MnTiVSe2S2 (Cm) / r²SCAN / electrons per atom (filled shells, Mn 3d) 5.3 / band centre from the valence band top (filled shells, Mn 3d) -3.20 eV / electrons per atom (filled shells, Ti 3d) 2.7 / band centre from the valence band top (filled shells, Ti 3d) -2.98 eV / electrons per atom (filled shells, V 3d) 3.8 / band centre from the valence band top (filled shells, V 3d) -1.60 eV
monoclinic Sn2IrCoNb2 (Pm) / r²SCAN / electrons per atom (filled shells, Sn 5s) 1.3 / band centre from the valence band top (filled shells, Sn 5s) -7.77 eV / electrons per atom (filled shells, Sn 5p) 2.9 / band centre from the valence band top (filled shells, Sn 5p) -2.75 eV